Task: estimate the AMSET without the carriers' screening of phonons (r2SCAN's bands fitted to HSE06's, with spin-orbit coupling) result for tetragonal Zn4CdSe5 (I-4, #82) (temperature: 900, bands: hse06, carriers: electrons, doping: 19).
Answer: AMSET thermopower at n = 10¹⁹ cm⁻³ and T = 900 K -197 uV/K